First-principles data

crystal, space group, method, result
K2SrTc2O5F2, P4/nmm, r2SCAN meta-GGA, unit cell volume (24 atoms) 329.0 Å³
LaSe2, P4/nmm, DFT (PBEsol), volume of the unit cell 148.5 Å³; number of formula units Z 2; volume per atom 24.76 Å³
Ag6ZnIn3, P21/m, r2SCAN meta-GGA, conventional cell volume (Z = 2) 371.6 Å³
Cu2MgSiSe4, I-4, r2SCAN+rVV10, unit-cell volume (16 atoms) 346.9 Å³
YSc2N3, P-3m1, DFT-LDA, volume of the unit cell 71.28 Å³; number of atoms in the cell 6
Ag8Mg3PdGa4F28, P1, r2SCAN meta-GGA, volume of the unit cell 576.4 Å³; number of atoms in the cell 44; volume per atom 13.10 Å³
La4IrRh3Au2, Cm, MACE-MPA-0 (machine-learned potential), volume of the conventional unit cell 471.2 Å³; number of atoms in the cell 20
Al5N2PAs2, R3m, PET-OMat-S (machine-learned potential), "volume of the unit cell (hexagonal axes, 30 atoms) 519.1 Å³"
Cs2AuBi, Cmcm, r2SCAN meta-GGA, cell volume V (16 atoms) 715.2 Å³
HfTaMo2C4, R-3m, r2SCAN meta-GGA, "unit-cell volume (hexagonal axes, Z = 3) 264.2 Å³"
Mn3PtAs, P-4m2, r2SCAN meta-GGA, unit cell volume (5 atoms) 98.28 Å³
palladium (Pd), Fm-3m, MACE-MPA-0 (machine-learned potential), cell volume 62.08 Å³; number of atoms in the cell 4